- monoclinic Br6 Np1 Rb2 Tl1 [P2_1/c]: r2SCAN+rVV10 shifted to the HSE06 gap refractive index at long wavelengths 1.76, electronic permittivity 3.11, refractive index at 589 nm 1.80, birefringence at long wavelengths 0.032, birefringence at 589 nm 0.037, Abbe number 31
- PbCuAsO4 [P-1], at 300 K: r²SCAN lattice thermal conductivity (a) 2.0 W/(m K), lattice thermal conductivity (b) 1.5 W/(m K), lattice thermal conductivity (c) 1.8 W/(m K)
- V2CrPd9 [P4/mmm]: r²SCAN shear modulus 70.8 GPa, Young's modulus 187 GPa, Poisson ratio 0.32, density 10.5 g/cm³, hydrostatic bulk modulus 174 GPa, universal anisotropy index 1.2
- Sc6Se2S [P21/c]: r2SCAN with the coupling to phonons Sommerfeld coefficient γ in r2SCAN 18.96 mJ/(mol K²)
- orthorhombic SiC (silicon carbide) [Cmc2_1]: a fit to the RPA's screening (on r2SCAN's bands) inverse range of the screening 1.41 Å⁻¹
- monoclinic Ce1 O1 S2 Sb1 [P2_1/m]: r2SCAN+rVV10 mean Bader charge (Ce) 2.12 e, mean Bader charge (Sb) 1.15 e, mean Bader charge (O) -1.29 e, mean Bader charge (S) -0.99 e
- Pd3PtCu4 [P4/mmm], P4/mmm order with 33% unlike pairs: OFR2 (remark: doubtful: it includes the strain energy of another functional's geometry) energy relative to the Im-3m order 4.926 meV/atom
- rhombohedral Bi1 Na2 O6 Pu1 [R3]: r2SCAN+U net moment 0.00 μB per atom
- In5GaAs2P2Sb2 [C2]: r2SCAN+rVV10 energy of formation -0.27 eV per atom
- Mg3Rh4Ga [P4/mmm]: r²SCAN bulk modulus 147 GPa
- Mg4P6N12Se [I-43m]: r²SCAN mean on site force constant (Mg) 154 N/m, mean on site force constant (P) 791 N/m, mean on site force constant (N) 461 N/m, mean on site force constant (Se) 119 N/m
- monoclinic Ge1 Te4 Y2 [C2/m]: r2SCAN+rVV10 elastic constant (C46) 5.4 GPa
- Cs3Yb(SO4)3 [Cc]: r²SCAN electrons per atom (filled shells, S 3p) 1.2, band centre from the valence band top (filled shells, S 3p) -5.93 eV, electrons per atom (filled shells, O 2p) 4.9, band centre from the valence band top (filled shells, O 2p) -2.62 eV
- half-Heusler ErNiBi [F-43m]: r2SCAN+rVV10 shear modulus 60 GPa, Young's modulus 149 GPa
- cubic Br8 Ca1 Li6 [Fm-3m]: r2SCAN shifted to the HSE06 gap refractive index at long wavelengths 1.81, electronic permittivity 3.28, refractive index at 589 nm 1.85, Abbe number 36, onset of direct absorption at 1 per μm 6.00 eV, computed onset above band gap 0.01 eV
- ZnSn0.125Ge0.875P2 [I-42d], randomly substituted solid solution: HSE06 computed band gap with spin-orbit coupling 1.87 eV, computed least direct gap 2.09 eV, computed gap bowing 0.19 eV